We ran r2SCAN+U on orthorhombic WSnO₄ and found that its net magnetic moment is 0.00 μB/formula unit.